Simulation summary

Compound & Space group & Functional & Result \\
\hline
La3 Si2 & P4/mbm, #127 & B3LYP & volume of the conventional unit cell 294.1 Å³; number of formula units Z 2 \\
Li8 Sn1 & I4/mmm, #139 & PET-OMAD-S (machine-learned potential) & volume of the conventional unit cell (Z = 2) 337.6 Å³ \\
Ca4DyO5 & R-3m & r2SCAN & volume of the conventional unit cell (hexagonal axes, 30 atoms) 411.0 Å³ \\
Cl4 Cs2 Yb1 & I4/mmm, #139 & r2SCAN & volume of the conventional unit cell (14 atoms) 501.0 Å³ \\
I2 Te2 Zn3 & Fmm2, #42 & r²SCAN+rVV10 & volume of the conventional unit cell 877.5 Å³; number of formula units Z 4 \\
Cu3Au-type InPt3 & - & revPBE & volume of the conventional unit cell (4 atoms) 67.83 Å³ \\
Bi1 Mg2 N1 & R-3m, #166 & SCAN+rVV10 & volume of the conventional unit cell (hexagonal axes) 206.8 Å³; number of atoms in the cell 12 \\
H3 Ni4 & I4/mmm, #139 & r2SCAN & volume of the conventional unit cell (Z = 2) 96.04 Å³; volume per atom 6.860 Å³ \\